Simulation summary

r2SCAN+rVV10 gives Cd1 Hg1 S2 in P2₁/m an energy above the convex hull of 104 meV per atom, an energy of cohesion of 2.47 eV per atom, a ρ_calc of 6.46 g cm⁻³ and a DFT+SOC formation energy of -0.414 eV per atom. DFT (r2SCAN) predicts that Mg2 Pt1 Rh3 in R3̄m (P = 2.5 GPa) has an a-axis lattice constant of 5.103 Å, a unit-cell edge length c of 12.70 Å, a ρ_calc of 9.612 g cm⁻³, an average distance from each atom to its closest neighbor of 2.702 Å and an average Mg-site bond length (16 nearest neighbors) of 3.041 Å. DFT (r2SCAN) predicts that Fe1 Hf5 Sb2 in I4/mcm has an ω_p of 2.64 eV, a Fermi velocity v_F (rms) of 2.70 ×10⁵ m/s, a ρλ of 20.9 ×10⁻¹⁶ Ω m², a lowest plasma frequency ω_p of 2.06 eV, a Drude plasma energy (maximum over directions) of 3.53 eV and a resistivity–mean free path product along the best axis of 12.4 ×10⁻¹⁶ Ω m². DFT-PBEsol gives Rh2Al2Sn in P-3m1 (on the lattice of Rh2In2Sn) a lowest zone-center optical phonon frequency (negative if imaginary) of 102.2 1/cm. TASK gives K1 O6 Sb1 W1 in Ima2 a calculated TASK band gap indirectness (E_dir − E_g) of 0.18 eV. r2SCAN+rVV10 gives C₁₀H₉Cl₂N₃Zn in P1̄ a n(H 1s) per atom summed over filled states of 0.7, an occupied H 1s band centre relative to the VBM of -6.29 eV, a n(Cl 3p) per atom summed over filled states of 5.7 and an occupied Cl 3p band centre relative to the VBM of -1.70 eV. DFT (r2SCAN) predicts that F1 La5 N4 in Immm has a 44 component of the elastic stiffness tensor in Voigt notation of 51.2 GPa, a 55 component of the elastic stiffness tensor in Voigt notation of 70.6 GPa and a 66 component of the elastic stiffness tensor in Voigt notation of 57.4 GPa. r2SCAN+rVV10 gives As1 Mo1 Na1 in P6₃/m a shear modulus of 24 GPa and a tensile modulus of 62 GPa. r2SCAN+rVV10 gives a nanosheet of Br1 H1 I1 Y1 in P3̄m1 (N = 3 layers) a m_h* (harmonic average over directions) of 1.002 m₀. r2SCAN+rVV10 gives K2 Li2 Pa1 Se4 in C2/m an energy above the convex hull of 3 meV per atom, an energy of cohesion of 4.11 eV per atom, a ρ_calc of 4.50 g cm⁻³ and a DFT+SOC formation energy of -1.576 eV per atom. DFT (r2SCAN) gives Ba3 Ca1 O6 Rh1 in R3̄c a bulk modulus B_0 of 103 GPa. r2SCAN+rVV10 predicts that PtTe₂(0001) on top of SrSiO₃(111̄), fit 3 has a shortest distance across the interface of 2.45 Å and an interface dipole Δ of 0.265 eV. r2SCAN+rVV10 gives melt-quenched amorphous lanthanum aluminum oxynitride (Al/(La+Al) = 0.48, N/(N+O) = 0.18) (remark: a learned potential made the glass) a volumetric mass density of 5.020 g cm⁻³, a tensile modulus of 95.681 GPa, a cation coordination number (mean) of 5.369, a bond length (mean) of 2.253 Å and an energy of formation of -3.107 eV per atom. r2SCAN+U gives Co1 F8 Ni3 in C222 a density of states effective mass for electrons of 21 m₀, a 300 K effective density of conduction-band states N_C of 2.3e+21 cm^-3, a CB1–CB2 separation within the CBM spin channel of 0.01 eV, an energy of the opposite-spin conduction band minimum above the CBM of 0.01 eV, a density of states effective mass of holes of 25 m₀ and a valence-band effective DOS at room temperature of 3.2e+21 cm^-3. DFT (r2SCAN) gives C4 Ru1 Sc3 in C2/m a ħω_p (intraband, unscreened) of 2.76 eV, a smallest eigenvalue of the unscreened plasma frequency tensor of 1.81 eV, a lowest bulk plasmon energy of 10.81 eV, an α_s (opaque sample) of 54 %, a visible transmittance T_vis at a film thickness of 10 nm of 28 % and a width of the photon-energy range with hyperbolic dispersion of 0.12 eV. r2SCAN+rVV10 gives Li1 O8 in R3̄m a density of electronic states at ε_F of 0.027 per eV per atom. PET-MAD-S 1.6 (machine-learned potential) gives As4 B3 Sc1 in P4̄m2 (remark: without LO-TO splitting) an ω_max(Γ) of 703 1/cm. a dielectric-dependent hybrid with spin–orbit coupling gives the interface of β-Ga₂O₃ with β-Al₁.₂₅In₀.₅Ga₀.₂₅O₃, (001) orientation, at the in-plane lattice constant of β-Ga₂O₃ a conduction-band edge of β-Al₁.₂₅In₀.₅Ga₀.₂₅O₃ above that of β-Ga₂O₃ of 0.412 eV, a calculated band gap E_g of β-Ga₂O₃ of 5.041 eV and a calculated band gap E_g of β-Al₁.₂₅In₀.₅Ga₀.₂₅O₃ of 5.597 eV. HSE06 with spin–orbit coupling gives Au1 Sc1 Se3 Sr1 in P2₁/m an electrical conductivity divided by relaxation time (undoped, third-best conducting axis, 300 K) of 1.7e-05 ×10¹⁸ per Ω m s, an electrical conductivity divided by relaxation time (undoped, third-best conducting axis, 600 K) of 0.0040 ×10¹⁸ per Ω m s and an electrical conductivity divided by relaxation time (undoped, third-best conducting axis, 900 K) of 0.028 ×10¹⁸ per Ω m s. vdW-DF3-opt1 predicts that Sb2 Y1 Zr1 in C2/m has a mean atomic volume of 26 A^3/atom. DFT (r2SCAN) gives Ag1 Ca2 Cu2 in C2/c a R at λ = 450 nm of 55 %, a R at λ = 550 nm of 69 %, a R at λ = 633 nm of 70 % and a R at λ = 650 nm of 70 %. PET-OMAD-S (machine-learned potential) gives Mg2 S4 Se1 Zn3 in R3m an E_form of -1.0 eV per atom. hybrid DFT (HSE06) predicts that CuMn4PaS8 in R3m has a calculated VBM–CBM gap of 0.0 eV. r2SCAN+rVV10 shifted to the HSE06 gap gives SrAl2Te4 in Cccm a calculated absorption onset relative to the band gap of 0.98 eV, an E_onset (direct absorption, α = 10/μm) of 3.46 eV, a linear absorption coefficient (direct transitions, 589 nm) of 0.00 per μm and a maximum theoretical PV efficiency for a 0.5-micrometer-thick absorber (direct absorption only) of 2.3 %.